Calculated properties

orthorhombic ThRe2SiC (space group Cmcm)
functional: r²SCAN
unit-cell volume: 324.2 Å³
number of atoms in the cell: 20

orthorhombic ordered AlP0.4Sb0.6 (space group Imm2)
functional: GGA-PBEsol
unit cell volume (20 atoms): 507.5 Å³

Hf3Sb2 (space group I4/mmm)
functional: r²SCAN
unit cell volume: 229.3 Å³
number of atoms in the cell: 10

triclinic SrAgBr6 (space group P-1)
functional: r2SCAN+rVV10
unit cell volume: 268.6 Å³
number of formula units Z: 1

cubic Sr8O7 (space group Fm-3m)
functional: r2SCAN+rVV10
volume of the unit cell (60 atoms): 1120 Å³
volume per atom: 18.67 Å³

monoclinic Ir7NiSn2Ge2 (space group Cm)
functional: SevenNet-l3i5 (machine-learned potential)
cell volume: 371.3 Å³
number of formula units Z: 2
volume per atom: 15.47 Å³

tetragonal Sc2HfIn (space group P4/mmm)
functional: HISS
unit cell volume: 91.99 Å³
number of atoms in the cell: 4
volume per atom: 23.00 Å³

Cs3SeO4F (space group I4/mcm)
functional: GGA-PBEsol
unit-cell volume: 782.9 Å³
number of atoms in the cell: 36

monoclinic BiMgSiBO6 (space group P21/c)
functional: HSE
unit-cell volume: 418.8 Å³
number of formula units Z: 4

tetragonal GaBP2 (space group P-4m2)
functional: GGA-PBE
unit-cell volume: 127.2 Å³
number of formula units Z: 2

CaMgIn2Cl6 (space group R-3)
functional: r2SCAN+rVV10
unit cell volume (hexagonal axes): 792.9 Å³
number of atoms in the cell: 30
volume per atom: 26.43 Å³

hexagonal Sc4SnB2Se (space group P-6m2)
functional: r2SCAN+SOC
unit cell volume: 149.8 Å³
number of formula units Z: 1
volume per atom: 18.72 Å³

rhombohedral Li2Mn5Al3 (space group R-3m)
functional: r²SCAN
cell volume V (hexagonal axes, 30 atoms): 428.7 Å³
volume per atom: 14.29 Å³

Pt5InGe (space group P4/mmm)
functional: AM05
cell volume V: 112.3 Å³
number of formula units Z: 1

Ni5Cu7 (space group P-3m1)
functional: r²SCAN
volume of the conventional unit cell (Z = 1): 132.4 Å³
volume per atom: 11.03 Å³

monoclinic Mg2Sn2GeO8 (space group C2)
functional: MACE-MPA-0+D3(BJ) (machine-learned potential)
volume of the unit cell (Z = 2): 309.9 Å³